When TiCu2 intermetallic in No. 191 is calculated with EAM (force field), the unit-cell volume is 42.07 Å³ and the number of formula units Z is 1.